Computed values

According to r²SCAN, Sn3AlIn2Au4 in P3m1, trigonal has an Al 3p orbital occupancy per atom of 2.0, an occupied Al 3p band centre relative to E_F of -3.89 eV, a Sn 5s orbital occupancy per atom of 1.6, an occupied Sn 5s band centre relative to E_F of -7.09 eV, a Sn 5p orbital occupancy per atom of 2.6 and an occupied Sn 5p band centre relative to E_F of -3.50 eV.

According to r2SCAN+rVV10, NpPuBr5 in P21/m has a Np 6d orbital occupancy per atom of 1.8, a Np 5f orbital occupancy per atom of 4.3, a neptunium 5f band centre (filled states only, valence band top at zero) of -1.24 eV, a Pu 6d orbital occupancy per atom of 1.7, a Pu 5f orbital occupancy per atom of 5.6 and a plutonium 5f band centre (filled states only, valence band top at zero) of -0.70 eV.

At the r2SCAN+U level, V2TiO6 in C2/m, monoclinic shows a Ti 3d orbital occupancy per atom of 1.8, a titanium 3d band centre (filled states only, valence band top at zero) of -4.98 eV, a V 3d orbital occupancy per atom of 3.0, a vanadium 3d band centre (filled states only, valence band top at zero) of -3.99 eV, an O 2p orbital occupancy per atom of 4.9 and an oxygen 2p band centre (filled states only, valence band top at zero) of -4.32 eV.

According to r2SCAN+U, FeCoSr2O6 in I4/mmm, tetragonal has a Co 3d orbital occupancy per atom of 6.8, an occupied Co 3d band centre relative to E_F of -5.02 eV, a Fe 3d orbital occupancy per atom of 5.6, an occupied Fe 3d band centre relative to E_F of -5.76 eV, an O 2p orbital occupancy per atom of 5.1 and an occupied O 2p band centre relative to E_F of -2.53 eV.